First-principles data

orthorhombic Zr5SrO11 (Cmcm) by r2SCAN, harmonic → highest phonon frequency calculated with r2SCAN 846 cm^-1, minimum phonon frequency at zone-boundary points that double the primitive cell (r2SCAN, imaginary shown as negative) 27.8 cm^-1, band-edge frequency ratio f_upper/f_lower of the first phononic bandgap calculated with r2SCAN (1 if no gap exists) 1